Computed values

* SrV4O10 [Cm]: r2SCAN+U shifted to the HSE06 gap computed absorption threshold measured from the band-gap energy 0.17 eV, threshold energy for direct absorption of 10 per micrometer 1.87 eV, theoretical maximum power conversion efficiency of a 0.5 μm thick solar cell from direct absorption 25.3 %
* half-Heusler VRuSb, vacant antimony site: r2SCAN with HSE06 band edges E(+/3+) - E_VBM 0.22 eV, E_CBM - E(+/3+) 0.94 eV
* CsCl-type HfRu: LDA computed band gap Eg 0.00 eV
* O2 Sn3 Sr7 [Cmmm]: r²SCAN calculated density 4.88 g/cc